r2SCAN run on AlAgCu2 [P4mm] finished: volume = 13.7 Å³ per atom
r2SCAN+U+rVV10 run on rhombohedral Ni(OH)Cl [R3m] finished: volume = 12.1 Å³ per atom